First-principles data

| Compound | Space group | Method | Result |
|---|---|---|---|
| BaRuIrGe2 | I-4m2 | DFT-r2SCAN | field gradient Vzz (Ge) 7.35 ×10²¹ V/m²; field gradient's asymmetry (Ge) 0.30; quadrupole coupling size (Ge) 34.8 MHz; highest NQR line (Ge) 5.76 MHz |
| CoCm₂(SO₄)₂(TeO₃)₂ | P-1, no. 2 | r²SCAN+U | field gradient Vzz (Co) 10.2 ×10²¹ V/m²; field gradient's asymmetry (Co) 0.45; quadrupole coupling size (Co) 104 MHz; highest NQR line (Co) 21.8 MHz; field gradient Vzz (Te) -48.4 ×10²¹ V/m²; field gradient's asymmetry (Te) 0.14 |